Q: What does r²SCAN+rVV10 give for TlBaSeBr (R-3m)?
A: The ΔE_f is -1.63 eV per atom.

Task: estimate the DFT-r2SCAN result for Ca2Cu4GeSb3 (P-4m2).
Answer: ε_2 at 3 eV excluding the intraband (Drude) term 17 and ε_2 at 5 eV excluding the intraband (Drude) term 6.6

Q: What does DFT-r2SCAN give for LaIrPO (P4/nmm)?
A: The electronic DOS at the Fermi energy is 0.26 per eV per atom.

Task: estimate the r²SCAN with HSE06 band edges result for the point defect Bi_Sn in rutile tin(IV) oxide (P42/mnm) (in the growth limit that most favours this defect).
Answer: energy of formation for net charge +1 with the electron chemical potential at the VBM -0.67 eV

Task: estimate the DFT-r2SCAN result for SrMg2Zn2Ge2 (R-3m).
Answer: width of the photon-energy range with hyperbolic dispersion 0.00 eV and average interband dielectric loss factor ε″ over the 800–2500 nm band 18

Q: What does DFT-HSE06 give for the Mg_Si–P_C pair in 4H-carborundum (P63mc) (remark: shallow levels aren't counted)?
A: The highest stable charge state is 2 e and the lower limit of the stable charge-state range is -1 e.

Q: What does r²SCAN + SOC give for n-type conduction in SrCuSeF (P4/nmm)?
A: The thermoelectric power (TEP) at 600 K with doping of 1e+18 per cubic centimetre is -428 μV K⁻¹, the thermoelectric power (TEP) at 600 K with doping of 1e+19 per cubic centimetre is -236 μV K⁻¹ and the thermoelectric power (TEP) at 600 K with doping of 1e+20 per cubic centimetre is -85 μV K⁻¹.

Task: estimate the EAM (force field) result for CoPt2Pd (P4/mmm).
Answer: incompressibility 252 GPa

Task: estimate the DFT-HSE06 result for dirubidium oxalate (P21/c).
Answer: calculated band gap 6.04 eV

Task: estimate the DFT-HSE06 result for the C(1s) photoemission peak of C9H15GdO12 (Cc).
Answer: E_B measured from E_VBM 283.21 eV

Q: What does r²SCAN+rVV10 give for GeSi2As3 (C2/m)?
A: The Bader volume averaged over Ge sites is 19.2 Å³, the Bader volume averaged over Si sites is 15.5 Å³ and the Bader volume averaged over As sites is 29.6 Å³.

Task: estimate the DFT-PBEsol result for ordered ZnS0.5Se0.5 (P3m1).
Answer: calculated band gap 1.47 eV

Q: What does DFT-r2SCAN give for Ti3ZnAl2 (P4/mmm)?
A: The width of the photon-energy range with hyperbolic dispersion is 0.00 eV and the average interband dielectric loss factor ε″ over the 800–2500 nm band is 33.

Q: What does DFT-r2SCAN give for Ni3PdSi4 (P21/m)?
A: The incompressibility is 176 GPa.

Task: estimate the DFT-r2SCAN result for Ag3(NO3)2(SCN) (P-1).
Answer: elastic constant C44 9.5 GPa, elastic constant C55 4.6 GPa, elastic constant C66 9.5 GPa, elastic constant C14 3.3 GPa, elastic constant C15 0.2 GPa and elastic constant C16 1.4 GPa

Task: estimate the DFT-r2SCAN result for Ca2Pd4InSn3 (P-4m2) (remark: metallic, and in good metals electrons carry most of the heat).
Answer: Pugh ratio (K/G) 5.30, longitudinal sound velocity 3.80 km s⁻¹, shear-wave speed c_s 1.47 km s⁻¹, average acoustic velocity 1.67 km s⁻¹, T_D 177 K and minimum lattice thermal conductivity 0.48 W m⁻¹ K⁻¹

Q: What does DFT-r2SCAN give for ordered ScIrGa1.5Al0.5 (Cm)?
A: The σ_abs/V for a small spherical nanoparticle in water at λ = 400–700 nm is 18 μm²/μm³ and the σ_abs/V for a small spherical nanoparticle in water at λ = 700–1350 nm is 5.4 μm²/μm³.

Task: estimate the r²SCAN+rVV10 result for CsSr2Cl5 (Immm) (300 K).
Answer: lattice thermal conductivity along the a axis within a single 100 nm grain 0.90 W m⁻¹ K⁻¹, κ_L ∥ b (within one 100 nm grain) 1.0 W m⁻¹ K⁻¹ and κ_L ∥ c (within one 100 nm grain) 0.75 W m⁻¹ K⁻¹

Task: estimate the DFT-r2SCAN result for Zr6Cr7 (C2/m).
Answer: net magnetization 0.00 μB per atom

Q: What does HSE06+D3 give for ZnGa4Se5 (P3m1)?
A: The calculated direct band gap is 1.12 eV, the calculated band-gap energy (incl. SOC) is 1.09 eV, the mass density is 5.28 g cm⁻³ and the formation energy with respect to competing phases is 69 meV/atom.

Q: What does DFT-r2SCAN give for CaCu2SiS4 (I-42m)?
A: The largest linear electro-optic coefficient is 1.94 pm/V, the maximum n³r is 29.1 pm/V and the largest n³r divided by the dielectric constant along the field is 3.13 pm/V.

Q: What does DFT-PBEsol give for SrMg2PAs (P3m1)?
A: The orientationally averaged effective hole mass (harmonic average) is 0.289 m0, the arithmetic mean of the Voigt and Reuss shear moduli is 39.78 GPa, the Young's modulus (Voigt–Reuss–Hill average) is 95.79 GPa, the elastic tensor component C11 is 107.4 GPa and the elastic tensor component C12 is 32.87 GPa.

Q: What does DFT-PBEsol give for Ir6Cd3AlGa2 (Cmmm)?
A: The mean density of states in a window of roughly ±0.4 eV centred on E_F is 0.455 states/eV per atom, the arithmetic mean of the Voigt and Reuss shear moduli is 78.85 GPa, the Young's modulus (Voigt–Reuss–Hill average) is 210.2 GPa, the maximum zone-centre vibrational frequency of the computational cell is 336.4 cm-1, the mixing energy relative to Ir2CdAl and Ir2CdGa in the P4/mmm structure is 0.487 meV/atom and the Poisson's ratio from the Hill-averaged bulk and shear moduli is 0.333.

Q: What does r²SCAN with HSE06 band edges give for the point defect Ho_Ba in Ba(PF6)F (P-1) (remark: 4f levels left out)?
A: The E(-/+) - E_VBM is 5.50 eV and the E_CBM - E(-/+) is 3.18 eV.